Task: estimate the r²SCAN result for Dy2ZnS4 (Pnma).
Answer: static k value 13.6

Task: estimate the r²SCAN with HSE06 band edges result for N vacancy in CuPN2 (I-42d).
Answer: no. of unpaired e⁻ (charge 0) 1 and no. of unpaired e⁻ (charge -1) 0.00

Q: What does r²SCAN give for IrTlS2 (R-3m)?
A: The ΔHf is -0.45 eV per atom.

Task: estimate the rSCAN result for ZnMgK2STe2 (Cm).
Answer: theoretical smallest direct gap 2.621 eV

Q: What does r²SCAN+rVV10 give for a (101)-oriented surface of ordered Mg0.25Hg0.75Se (I-42m) (top layer a half layer of Hg, then Se and Hg)?
A: The out-of-plane displacement of outer mercury atoms (positive away from the slab centre) is -1.17 angstrom.

Q: What does GGA-PBEsol give for TiLa2CaO6 (C2/m)?
A: The cell volume per atom is 13.3 Å³/atom.

Task: estimate the r²SCAN result for AgSr4N (P21/c).
Answer: shortest Sr–N bond length 2.42 angstrom and shortest Sr–Ag bond length 3.29 angstrom

Q: What does r²SCAN+rVV10 give for HfPu2Tl2Se6 (C2/m)?
A: The absolute value of the spin moment μS at the Pu site (SOC included) is 4.62 μ_B and the total ms (with SOC) is 9.70 μB per formula unit.

Task: estimate the r²SCAN result for Cu5Pd4 (Immm).
Answer: bare intraband plasma frequency ħω_p 6.11 eV, unscreened plasma energy (minimum over polarisation directions) 5.81 eV, −ε1/ε2 at 633 nm 0.60, total solar absorptance of an opaque surface 32 %, visible light transmittance of a 10 nm film 29 % and hyperbolic bandwidth 0.00 eV

Q: What does r²SCAN give for Al7BN8 (Cm)?
A: The electron effective mass along b is 0.37 m₀, the effective electron mass at 10° to the ab-plane normal is 0.40 m₀ and the electron effective mass at 10° from the a axis is 0.81 m₀.

Q: What does r²SCAN give for BaMgGa2Al2 (P-3m1)?
A: The shortest Ga–Al bond length is 2.63 angstrom, the shortest Mg–Al bond length is 2.95 angstrom and the shortest Ba–Ga bond length is 3.53 angstrom.

Q: What does r²SCAN give for the (101) surface of NaGdO2 (I41/amd) (ending in Na over O, from the bulk band edges)?
A: The surface EA is 0.31 eV.